Simulation summary

Q: What does r²SCAN give for Ge2SnSiO8 [Pmmm, orthorhombic]?
A: The cell volume V is 116.5 Å³ and the number of atoms in the cell is 12.

Q: What does PET-MAD-S 1.6 (machine-learned potential) give for Ag2ScBO4 [I-4]?
A: The cell volume is 194.1 Å³, the number of formula units Z is 2 and the volume per atom is 12.13 Å³.